Computed values

According to DFT-r2SCAN, CsHgO3Te (No. 166) has a compression modulus of 33 GPa.

According to PET-OMat-S (machine-learned potential), Ti5W2 (I4/mmm) has a compression modulus of 121 GPa.

According to DFT-r2SCAN, HfNi7 (No. 225) has a compression modulus of 199 GPa.

At the r2SCAN+rVV10 level, Lu3Se4 (I4/mmm) shows a compression modulus of 76 GPa.

According to r2SCAN+rVV10, Cu3Te4Ti (No. 215) has a compression modulus of 35 GPa.

According to DFT-r2SCAN, GaIrNb6 (No. 200) has a compression modulus of 203 GPa.

At the DFT-r2SCAN level, CrNi2Ga (P4/mmm) shows a compression modulus of 164 GPa.

According to DFT-PBEsol, MoN6TaW2 (No. 63) has a compression modulus of 260 GPa.

At the r2SCAN+U level, MgNiO8P2Sr (No. 2) shows a compression modulus of 82 GPa.

According to DFT-r2SCAN, La3Pd4Si2 (No. 12) has a compression modulus of 92 GPa.

At the DFT-r2SCAN level, As2Ga2O7Sr (No. 62) shows a compression modulus of 52 GPa.

According to PET-MAD-S 1.6 (machine-learned potential), YNaPb2S4 (P2/m) has a compression modulus of 56 GPa.

At the r2SCAN+U level, Ca2FeO12Si4Zn (No. 5) shows a compression modulus of 117 GPa.

At the DFT-r2SCAN level, O3Rb (No. 14) shows a compression modulus of 19 GPa.

According to DFT-r2SCAN, Mn2NbPt9 (No. 123) has a compression modulus of 239 GPa.

At the DFT-r2SCAN level, BaCa5Zn6 (Cmmm) shows a compression modulus of 33 GPa.